Computed values

CuMgZnF6 (space group No. 102) | r2SCAN+U | magnitude of the Mg quadrupole coupling constant: 5.84 MHz | position of the highest-frequency peak in the magnesium NQR spectrum: 1.61 MHz | EFG Vzz (Zn): -3.58 ×10²¹ V/m² | asymmetry parameter of the electric field gradient at Zn: 0.81 | magnitude of the Zn quadrupole coupling constant: 10.6 MHz | position of the highest-frequency peak in the zinc NQR spectrum: 2.88 MHz
VCoRh2 (space group No. 123) | DFT-r2SCAN | magnitude of the Co quadrupole coupling constant: 4.97 MHz | position of the highest-frequency peak in the cobalt NQR spectrum: 1.07 MHz | EFG Vzz (Rh): -5.16 ×10²¹ V/m² | asymmetry parameter of the electric field gradient at Rh: 0.78
Bi2MoSbO8 (space group No. 65) | r2SCAN+U | magnitude of the Mo quadrupole coupling constant: 11.0 MHz | position of the highest-frequency peak in the molybdenum NQR spectrum: 3.08 MHz | EFG Vzz (Sb): 9.08 ×10²¹ V/m² | asymmetry parameter of the electric field gradient at Sb: 0.87 | magnitude of the Sb quadrupole coupling constant: 119 MHz | position of the highest-frequency peak in the antimony NQR spectrum: 32.2 MHz
SrCaPtAu (space group No. 38) | DFT-r2SCAN | magnitude of the Ca quadrupole coupling constant: 1.10 MHz | position of the highest-frequency peak in the calcium NQR spectrum: 0.225 MHz